Simulation summary

We ran Boltzmann equation in r²SCAN, with Pd's mass set to 65.4 on Be2O3Pd in P42/mmc, #131 (temperature: 300, mass of: Pd, mass: 65.4) and found that its κ_l,avg (300 K, BTE, r2SCAN, mass of one element modified) is 86.54 W m⁻¹ K⁻¹, its lattice thermal conductivity along the most conductive direction at 300 K (BTE, r2SCAN, atomic mass of one element changed) is 112.76 W m⁻¹ K⁻¹, its r2SCAN BTE phonon thermal conductivity κ_ph in the direction of poorest heat conduction at 300 K, with one element assigned a different mass is 34.12 W m⁻¹ K⁻¹, its κ_lat anisotropy ratio (max/min) at 300 K from the r2SCAN phonon BTE with mass substitution on a single element is 3.30, its mean phonon thermal conductivity of the isotopically pure crystal at 300 K from the Boltzmann transport equation in r2SCAN, with the mass of one element altered is 93.09 W m⁻¹ K⁻¹ and its r²SCAN BTE mode-averaged phonon linewidth normalized by frequency at 300 K with mass substitution on one element is 0.31 %.
We ran r²SCAN+U on Mo10O30Tl3 in C2/m, #12 and found that its magnetic moment per atom is 0.02 μB/atom.
We ran PET-OMat-S (machine-learned potential) on BaCu2P2 in P4/nmm, #129 and found that its C44 is 63.70 GPa, its Poisson's ratio (Hill) is 0.274, its polycrystalline longitudinal elastic wave velocity v_l is 4.626 km s⁻¹, its transverse elastic wave velocity in the polycrystal is 2.583 km s⁻¹ and its Debye temperature from elastic wave velocities is 324.1 K.
When Ag2CoGeO4 in Pc, #7 is calculated with r²SCAN+U, the ΔE_f is -1.11 eV atom⁻¹.